Calculated properties

first-order quasi-harmonic phonons in HSE06 (with r²SCAN's k-mesh correction) predicts that orthorhombic Mg2CdO3 (Cmc21, No. 36) has an average linear thermal expansion coefficient at 300 K (HSE06) of 4.9 ppm/°C, an average linear CTE (300–1000 K, HSE06) of 6.7 ppm/°C, a HSE06 Grüneisen parameter γ at 300 K of 0.70, a (∂P/∂T)_V at 300 K (HSE06) of 1.68 MPa/K, a KR (300 K, HSE06) of 113.7 GPa and a constant-pressure heat capacity Cp at 300 K (HSE06) of 115.8 J/(mol K).

PBEsol+DMFT predicts that trigonal YFeI (P-3m1, No. 164) has a γel of 14.994 mJ/(mol K²).

r²SCAN, quasi-harmonic to first order, at constant pressure, with the electrons' part, if any predicts that LaSbSiO6 (P-31c) has a heat capacity at constant pressure at 300 K (r2SCAN) of 159.3 J/(mol K).

r²SCAN+rVV10 gives orthorhombic BaAg2SbTe4 (I222, No. 23) an energy above the convex hull of 119 meV atom⁻¹, an E_coh of 3.17 eV atom⁻¹, a DOS(EF) of 0.51 per eV per atom, a bare electronic specific heat coefficient γ of 9.60 mJ/(mol K²), a calculated density of 6.10 g/cm³ and a formation energy with SOC of -0.494 eV atom⁻¹.

DFT (r2SCAN) predicts that orthorhombic AgPdInO4 (Imma, No. 74) has a S_vib at 50 K of 16.8 J/(mol K), a S_vib at 100 K of 46.9 J/(mol K), a S_vib at 200 K of 105.0 J/(mol K), a S_vib at 298 K of 154.7 J/(mol K), a S_vib at 600 K of 261.8 J/(mol K) and a S_vib at 1000 K of 347.2 J/(mol K).

PET-MAD, harmonic, at constant volume, on a structure that the potential relaxed and DFT didn't gives monoclinic Mo4Te3 (P21/m, No. 11) a harmonic vibrational heat capacity at T = 298 K using a machine-learning force field (MLFF) of 168.0 J/(mol K).

PBEsol+DMFT gives tetragonal TiCrAl6 (P4/mmm, No. 123) a γel of 104.72 mJ/(mol K²).

PBEsol+DMFT gives hexagonal Mg3Ni2PdGa3 (P-6, No. 174) a γel of 9.657 mJ/(mol K²).